First-principles data

formula	symmetry	case	theory	remark	result
monoclinic C4H4BaO6 (barium tartrate)	P2_1/c	-	r2SCAN+rVV10	-	O 2p orbital occupancy per atom 4.8; VBM-referenced center of mass of the occupied O 2p partial DOS -3.05 eV
tetragonal barium copper oxide (BaCu2O4)	I4_1/a	-	DFT-HSE06	-	calculated minimum vertical gap between the valence and conduction bands 2.26 eV
triclinic Cu(SCN)2 (copper(II) thiocyanate)	P-1	-	r2SCAN+rVV10	-	bulk modulus K 23 GPa
orthorhombic intermetallic W2PdPt3	Pmm2	-	DFT-r2SCAN	-	bulk modulus K 302 GPa
monoclinic potassium copper oxide (K6Cu2O5)	C2/m	-	DFT-r2SCAN	-	distance to the convex hull 52 meV atom⁻¹; cohesive energy 3.25 eV per atom; crystallographic density D_x 2.94 g/cm^3
tetragonal La5Sb4As	I4/mmm	-	r2SCAN+rVV10	-	avg. Bader charge (La) 1.61 e; avg. Bader charge (Sb) -1.59 e; avg. Bader charge (As) -1.71 e
orthorhombic intermetallic Sr3Ag3Al8	Immm	-	DFT-r2SCAN	-	bare intraband plasma frequency ħω_p 3.79 eV; lowest of the three principal unscreened plasma energies 3.43 eV; position of the lowest plasmon resonance 12.49 eV; plasmonic quality factor −ε_1/ε_2 at 633 nm 0.06; opaque-surface solar absorptance α_sol 40 %; T_vis of a 10 nm film 18 %
Ni4N	Pm-3m	-2.4% biaxial strain in the (001) plane	DFT-PBEsol	-	lowest q = 0 optical phonon frequency ν_opt (minus sign if imaginary) -127.7 cm⁻¹
tetragonal intermetallic TiRh4In2Ga	P4/mmm	-	DFT-r2SCAN	-	atomic volume 15.3 Å³ per atom
Cs2CoS2F	P-3m1	-	DFT-HSE06	-	calculated energy gap 2.20 eV
tetragonal intermetallic Fe2Rh4InAl	P4/mmm	-	r2SCAN + spin-orbit coupling	-	MAE density -0.46 MJ/m³; magnetic anisotropy energy (MAE) -0.16 meV per magnetic atom; total spin magnetisation (μ₀M_spin) 0.92 T
MgSnTeO6	P321	holes	HSE06 + spin-orbit coupling	The holes are so heavy that they may hop rather than move in bands, which the calculation assumes	thermopower at 300 K for a doping level of 1e+18 cm⁻³ 815 μV K⁻¹; thermopower at 300 K for a doping level of 1e+19 cm⁻³ 617 μV K⁻¹; thermopower at 300 K for a doping level of 1e+20 cm⁻³ 418 μV K⁻¹; thermopower at 300 K for a doping level of 1e+21 cm⁻³ 218 μV K⁻¹
non-crystalline Ta28.57O71.43 (at.%)	-	In replacing Ta (InTa)	DFT-HSE06	this method missed its lab check; a learned potential made the glass; often inside a band	trap level σ over sites (vertical transition -3 → -4, energies from E_v) 0.14 eV
monoclinic Cs2Sn3Sb2S10	P2_1/c	-	r2SCAN+rVV10	-	minimum tin–sulfur bond distance d_min 2.39 Å; minimum antimony–sulfur bond distance d_min 2.44 Å; minimum cesium–sulfur bond distance d_min 3.40 Å
orthorhombic barium osmium carbide (Ba2OsC2)	Fmmm	-	DFT-r2SCAN	-	E_form 0.08 eV per atom
orthorhombic intermetallic La2Ni9Al	Cmmm	-	DFT-r2SCAN	-	Al 3p orbital occupancy per atom 2.4; barycentre of the filled part of the Al 3p band referenced to the Fermi energy -3.36 eV